DFT results

[r2SCAN meta-GGA] In6Zr5Hf (Immm): field gradient Vzz (Hf) = 15.1 ×10²¹ V/m², field gradient's asymmetry (Hf) = 0.00, quadrupole coupling size (Hf) = 1229 MHz, highest NQR line (Hf) = 263 MHz
[r2SCAN+rVV10] In2La6ON (Fm-3m): field gradient Vzz (La) = -17.2 ×10²¹ V/m², field gradient's asymmetry (La) = 0.00, quadrupole coupling size (La) = 85.5 MHz, highest NQR line (La) = 18.3 MHz, field gradient Vzz (In) = 0.00 ×10²¹ V/m², field gradient Vzz (O) = 0.00 ×10²¹ V/m²
[r2SCAN meta-GGA] ScHf3Si4 (Pm): field gradient Vzz (Sc) = 0.55 ×10²¹ V/m², field gradient's asymmetry (Sc) = 0.75, quadrupole coupling size (Sc) = 2.92 MHz, highest NQR line (Sc) = 0.588 MHz
[r2SCAN meta-GGA] KTlSc2S4 (P-6m2): field gradient Vzz (Sc) = 0.47 ×10²¹ V/m², field gradient's asymmetry (Sc) = 0.00, quadrupole coupling size (Sc) = 2.48 MHz, highest NQR line (Sc) = 0.532 MHz
[r2SCAN meta-GGA] Al2ZnY (Cmcm): field gradient Vzz (Al) = 1.01 ×10²¹ V/m², field gradient's asymmetry (Al) = 0.37, quadrupole coupling size (Al) = 3.57 MHz, highest NQR line (Al) = 1.04 MHz
[r2SCAN+rVV10] BeCs4Sb2 (R-3m): field gradient Vzz (Be) = -1.04 ×10²¹ V/m², field gradient's asymmetry (Be) = 0.00, quadrupole coupling size (Be) = 1.33 MHz, highest NQR line (Be) = 0.667 MHz, field gradient Vzz (Sb) = -3.83 ×10²¹ V/m², field gradient's asymmetry (Sb) = 0.00
[r2SCAN meta-GGA] Sc5YP6 (C2/m): field gradient Vzz (Y) = 0.06 ×10²¹ V/m², field gradient's asymmetry (Y) = 0.63
[r2SCAN+rVV10] C19H21NO3 (P1): field gradient Vzz (N) = -8.81 ×10²¹ V/m², field gradient's asymmetry (N) = 0.12, quadrupole coupling size (N) = 4.35 MHz, highest NQR line (N) = 3.39 MHz
[r2SCAN meta-GGA] TiMnTlS3 (Cmcm): field gradient Vzz (Ti) = 1.83 ×10²¹ V/m², field gradient's asymmetry (Ti) = 0.02, quadrupole coupling size (Ti) = 10.9 MHz, highest NQR line (Ti) = 2.34 MHz
[r2SCAN meta-GGA] Al3Au2PdZr3 (P-62m): field gradient Vzz (Zr) = -6.95 ×10²¹ V/m², field gradient's asymmetry (Zr) = 0.85, quadrupole coupling size (Zr) = 29.6 MHz, highest NQR line (Zr) = 8.01 MHz, field gradient Vzz (Pd) = -4.24 ×10²¹ V/m², field gradient's asymmetry (Pd) = 0.00
[r2SCAN meta-GGA] Mg3Pd3In2 (Immm): field gradient Vzz (In) = -8.44 ×10²¹ V/m², field gradient's asymmetry (In) = 0.42, quadrupole coupling size (In) = 158 MHz, highest NQR line (In) = 25.9 MHz
[r2SCAN+U] Mo2VBaO8 (P-3m1): field gradient Vzz (Ba) = -19.2 ×10²¹ V/m², field gradient's asymmetry (Ba) = 0.00, quadrupole coupling size (Ba) = 110 MHz, highest NQR line (Ba) = 54.8 MHz, field gradient Vzz (V) = -0.60 ×10²¹ V/m², field gradient's asymmetry (V) = 0.00
[r2SCAN meta-GGA] Ga2Ag3La (Cmmm): field gradient Vzz (La) = 5.16 ×10²¹ V/m², field gradient's asymmetry (La) = 0.24, quadrupole coupling size (La) = 25.7 MHz, highest NQR line (La) = 5.48 MHz, field gradient Vzz (Ga) = 3.52 ×10²¹ V/m², field gradient's asymmetry (Ga) = 0.20
[r2SCAN meta-GGA] MoDy2O6 (C2/c): field gradient Vzz (Mo) = 9.30 ×10²¹ V/m², field gradient's asymmetry (Mo) = 0.93, quadrupole coupling size (Mo) = 4.95 MHz, highest NQR line (Mo) = 1.32 MHz
[r2SCAN meta-GGA] In3Rh2Zr3 (P-62m): field gradient Vzz (In) = -10.2 ×10²¹ V/m², field gradient's asymmetry (In) = 0.58, quadrupole coupling size (In) = 191 MHz, highest NQR line (In) = 31.0 MHz
[r2SCAN meta-GGA] Rh4Ru5 (I4/mmm): field gradient Vzz (Rh) = 0.82 ×10²¹ V/m², field gradient's asymmetry (Rh) = 0.06
[r2SCAN meta-GGA] chalcopyrite BeSnAs2 (I-42d): field gradient Vzz (As) = -19.9 ×10²¹ V/m², field gradient's asymmetry (As) = 0.45, quadrupole coupling size (As) = 150 MHz, highest NQR line (As) = 77.3 MHz
[r2SCAN meta-GGA] GaAuSr3 (C2/m): field gradient Vzz (Ga) = 6.83 ×10²¹ V/m², field gradient's asymmetry (Ga) = 0.77, quadrupole coupling size (Ga) = 28.2 MHz, highest NQR line (Ga) = 15.5 MHz
[r2SCAN+rVV10] BaYCuTeS2 (Cmcm): field gradient Vzz (Ba) = 4.16 ×10²¹ V/m², field gradient's asymmetry (Ba) = 0.50, quadrupole coupling size (Ba) = 23.7 MHz, highest NQR line (Ba) = 12.3 MHz, field gradient Vzz (Y) = -3.14 ×10²¹ V/m², field gradient's asymmetry (Y) = 0.82
[r2SCAN meta-GGA] Ru2FeTa3 (P4/mmm): field gradient Vzz (Fe) = 3.50 ×10²¹ V/m², field gradient's asymmetry (Fe) = 0.00, field gradient Vzz (Ru) = -1.15 ×10²¹ V/m², field gradient's asymmetry (Ru) = 0.00, quadrupole coupling size (Ru) = 12.8 MHz, highest NQR line (Ru) = 3.83 MHz
[r2SCAN meta-GGA] Au2Pd4Sr (I4/mmm): field gradient Vzz (Pd) = 6.07 ×10²¹ V/m², field gradient's asymmetry (Pd) = 0.75, quadrupole coupling size (Pd) = 96.9 MHz, highest NQR line (Pd) = 26.7 MHz
[r2SCAN+rVV10] C12H12BN8O4PbRe (P-1): field gradient Vzz (Pb) = -26.9 ×10²¹ V/m², field gradient's asymmetry (Pb) = 0.37, field gradient Vzz (Re) = 9.77 ×10²¹ V/m², field gradient's asymmetry (Re) = 0.86, quadrupole coupling size (Re) = 459 MHz, highest NQR line (Re) = 124 MHz
[r2SCAN meta-GGA] Sn2PdFeTa2 (I-42d): field gradient Vzz (Sn) = 2.41 ×10²¹ V/m², field gradient's asymmetry (Sn) = 0.98
[r2SCAN+U] gadolinite (FeBe2Y2Si2O10): field gradient Vzz (Y) = 7.44 ×10²¹ V/m², field gradient's asymmetry (Y) = 0.57, field gradient Vzz (Be) = -0.30 ×10²¹ V/m², field gradient's asymmetry (Be) = 0.05, quadrupole coupling size (Be) = 0.386 MHz, highest NQR line (Be) = 0.193 MHz
[r2SCAN meta-GGA] Y2FeC4 (Ibam): field gradient Vzz (Y) = 4.71 ×10²¹ V/m², field gradient's asymmetry (Y) = 0.11, field gradient Vzz (Fe) = -7.54 ×10²¹ V/m², field gradient's asymmetry (Fe) = 0.31
[r2SCAN meta-GGA] FeAcPH (P4/nmm): field gradient Vzz (H) = 0.07 ×10²¹ V/m², field gradient's asymmetry (H) = 0.00, quadrupole coupling size (H) = 0.0051 MHz, highest NQR line (H) = 0.0038 MHz
[r2SCAN+U] CaFe2Se4O12 (P1): field gradient Vzz (Ca) = 2.62 ×10²¹ V/m², field gradient's asymmetry (Ca) = 0.60, quadrupole coupling size (Ca) = 2.59 MHz, highest NQR line (Ca) = 0.534 MHz
[r2SCAN meta-GGA] Sn6Mg3Y (P21/m): field gradient Vzz (Y) = -2.48 ×10²¹ V/m², field gradient's asymmetry (Y) = 0.49
[r2SCAN+U] LiCrSi2O6 (C2/c): field gradient Vzz (Li) = -0.105 ×10²¹ V/m², field gradient's asymmetry (Li) = 0.15, quadrupole coupling size (Li) = 0.102 MHz, highest NQR line (Li) = 0.051 MHz, field gradient Vzz (Cr) = 1.14 ×10²¹ V/m², field gradient's asymmetry (Cr) = 0.32
[r2SCAN+U] IrInFeO6 (P-31c): field gradient Vzz (Fe) = 1.01 ×10²¹ V/m², field gradient's asymmetry (Fe) = 0.23, field gradient Vzz (In) = 5.94 ×10²¹ V/m², field gradient's asymmetry (In) = 0.43, quadrupole coupling size (In) = 111 MHz, highest NQR line (In) = 18.2 MHz
[r2SCAN+rVV10] Pb5SnSe6 (C2/m): field gradient Vzz (Sn) = 0.163 ×10²¹ V/m², field gradient's asymmetry (Sn) = 0.11
[r2SCAN meta-GGA] Mn2MoGa (P4/mmm): field gradient Vzz (Mn) = -1.66 ×10²¹ V/m², field gradient's asymmetry (Mn) = 0.00, quadrupole coupling size (Mn) = 13.2 MHz, highest NQR line (Mn) = 3.96 MHz, field gradient Vzz (Mo) = 5.70 ×10²¹ V/m², field gradient's asymmetry (Mo) = 0.00